Calculated properties

| Formula | Symmetry | Method | Remark | Result |
|---|---|---|---|---|
| BaSrZr2O6 | P4/mmm | DFT-PBEsol | - | unit cell volume 144.2 Å³; number of formula units Z 1; volume per atom 14.42 Å³ |
| MgZn3Se4 | R3m | DFT-PBEsol | - | volume of the unit cell (hexagonal axes, 24 atoms) 558.0 Å³ |
| Cd2MgO12Sn4Zn | #146 | PBE+D3(BJ) | - | conventional cell volume (hexagonal axes) 754.4 Å³; number of formula units Z 3 |
| Cs2TeBrCl5 | I4mm | DFT-PBEsol | - | volume of the unit cell (Z = 2) 581.5 Å³; volume per atom 32.30 Å³ |
| AsHo4S3 | #221 | DFT-r2SCAN | - | cell volume (8 atoms) 171.1 Å³ |
| BrIK4O | #107 | r²SCAN+rVV10 | - | volume of the conventional unit cell 448.6 Å³; number of atoms in the cell 14; volume per atom 32.04 Å³ |
| Ce3GaN | #221 | DFT-r2SCAN | doubtful | volume of the conventional unit cell (Z = 1) 117.1 Å³ |
| BiMg2NaTe | #62 | HSE06+D3 | - | unit cell volume (Z = 4) 562.6 Å³ |
| InK2 | #191 | DFT-PBEsol | - | volume of the unit cell 117.0 Å³; number of formula units Z 1 |
| Zr4PtPd3Ge4 | Pm | DFT-PBE | - | volume of the unit cell 208.6 Å³; number of atoms in the cell 12 |
| WMoSe3Te | P3m1 | optB88-vdW | - | volume of the unit cell 136.7 Å³; number of atoms in the cell 6; volume per atom 22.78 Å³ |
| NiCoGe | I4mm | DFT (LDA) | - | volume of the conventional unit cell (Z = 2) 65.97 Å³ |
| Mo2S8WZr | #187 | rVV10 | - | cell volume (12 atoms) 234.4 Å³ |
| C2Mg2Th | #164 | HSE06+D3 | - | conventional cell volume (5 atoms) 75.20 Å³ |
| CFe4 | #139 | DFT-r2SCAN | - | cell volume 107.2 Å³; number of atoms in the cell 10 |
| IrLa | #166 | HSEsol | - | unit cell volume (hexagonal axes, 12 atoms) 358.0 Å³ |